Computed values

| compound | symmetry | method | minimum spin-conserving direct band gap (HSE06+G0W0) [eV] | CBM exchange splitting (G0W0, HSE06 starting point) [eV] | G₀W₀(HSE06) fundamental gap [eV] | exchange splitting of the valence band maximum from G0W0 on top of HSE06 [eV] |
|---|---|---|---|---|---|---|
| inverse spinel diiron nickel tetraoxide | Imma | G0W0 from HSE06 | 3.45 | 0.69 | 3.32 | 0.10 |